Simulation summary

According to HSE06, a nearest-neighbor H_i–Al_Zr pair in baddeleyite (ZrO2) has a metastable ε(0/-) − Ev of 5.20 eV, a metastable Ec − ε(0/-) of 0.01 eV, a metastable ε(-/2-) − Ev of 3.49 eV and a metastable Ec − ε(-/2-) of 1.72 eV.